Within r2SCAN, tetragonal Fe3B (I-4) is found to have a volume of the conventional unit cell (32 atoms) of 316.2 Å³. Within r2SCAN, bridgmanite (MgSiO3) (Pnma) is found to have a unit cell volume of 162.4 Å³, a number of atoms in the cell of 20 and a volume per atom of 8.120 Å³. CsGe8H (P21/m) was studied in r2SCAN, where its unit-cell volume (20 atoms) equals 476.6 Å³. Within HISS, Pd3Al (No. 194) is found to have a unit cell volume (8 atoms) of 116.2 Å³. Within r2SCAN+rVV10, Rb3As7 (No. 8) is found to have a volume of the conventional unit cell of 711.0 Å³, a number of atoms in the cell of 20 and a volume per atom of 35.55 Å³. AgCNSe (No. 58) was studied in HSE06, where its volume of the conventional unit cell equals 386.5 Å³ and its number of atoms in the cell equals 16. Pb16Ti15WO48 (I4mm) was studied in r2SCAN, where its cell volume V (Z = 2) equals 2083 Å³. Within r2SCAN+rVV10, Cs2HgSnTe4 (No. 121) is found to have a cell volume of 620.5 Å³, a number of formula units Z of 2 and a volume per atom of 38.78 Å³. In4TeSeS2 (No. 156) was studied in SevenNet-l3i5+D3(BJ) (machine-learned potential), where its volume of the unit cell equals 235.6 Å³, its number of formula units Z equals 1 and its volume per atom equals 29.45 Å³. TiMoN (P3m1) was studied in TPSS, where its cell volume V (Z = 1) equals 36.61 Å³. Within PBEsol, Sc3N (No. 167) is found to have a unit-cell volume (hexagonal axes) of 420.3 Å³ and a number of formula units Z of 6. Within r2SCAN+rVV10, Li5GeN3 (C2221) is found to have a unit-cell volume of 324.7 Å³ and a number of atoms in the cell of 36. YVO4 (I41/amd) was studied in MACE-MPA-0 (machine-learned potential), where its unit cell volume equals 334.7 Å³ and its number of formula units Z equals 4. Within PBE, VO2(R) is found to have a unit-cell volume of 59.85 Å³, a number of formula units Z of 2 and a volume per atom of 9.976 Å³. LaCoIn6 (No. 123) was studied in BEEF-vdW, where its cell volume V equals 204.4 Å³, its number of atoms in the cell equals 8 and its volume per atom equals 25.55 Å³. ordered Sn0.75Ge0.25Se (No. 139) was studied in LDA, where its cell volume V (32 atoms) equals 783.7 Å³. GaAl2P3 (Imm2) was studied in PET-OMAD-S (machine-learned potential), where its volume of the unit cell equals 244.2 Å³ and its number of formula units Z equals 2. Within r2SCAN+rVV10, NaSrBiCl6 (No. 163) is found to have a cell volume (Z = 2) of 524.7 Å³. 2H-WS2 (P63/mmc) was studied in r2SCAN+D3(BJ), where its conventional cell volume (6 atoms) equals 107.8 Å³. Within PBEsol, IrRh2Al3 (No. 12) is found to have a conventional cell volume (24 atoms) of 317.2 Å³. Within r2SCAN, MgLu2HfO6 (No. 148) is found to have a unit cell volume (hexagonal axes, Z = 3) of 374.8 Å³ and a volume per atom of 12.49 Å³. Be3HgS2Se2 (No. 42) was studied in r2SCAN+D3(BJ), where its conventional cell volume equals 576.3 Å³ and its number of atoms in the cell equals 32. Within r2SCAN+rVV10, Mg4Rh7P6 (No. 229) is found to have a cell volume of 479.7 Å³ and a number of atoms in the cell of 34. NiAu3 (No. 123) was studied in vdW-DF-C09, where its unit cell volume equals 61.68 Å³, its number of atoms in the cell equals 4 and its volume per atom equals 15.42 Å³. Within r2SCAN, NiRh2Ir (No. 47) is found to have a unit-cell volume (4 atoms) of 52.68 Å³. Within r2SCAN+rVV10, Sn3Te2Se (Pnma) is found to have a unit-cell volume of 735.1 Å³ and a number of formula units Z of 4. WIr7 (No. 225) was studied in HSE06, where its volume of the unit cell (Z = 4) equals 452.4 Å³. Rb2Pt4SeS5 (No. 8) was studied in HSE06, where its unit cell volume equals 601.7 Å³ and its number of formula units Z equals 2. Bi2FeO6 (No. 15) was studied in r2SCAN, where its conventional cell volume (Z = 4) equals 490.3 Å³ and its volume per atom equals 13.62 Å³. Within r2SCAN, SnGeS3Se (No. 1) is found to have a cell volume V of 165.3 Å³ and a number of formula units Z of 1. Within PBE, AlB2-type MoB2 is found to have a unit cell volume of 26.38 Å³ and a number of formula units Z of 1. Mg2ScO2(BO3) (No. 55) was studied in r2SCAN, where its cell volume equals 360.0 Å³ and its number of formula units Z equals 4.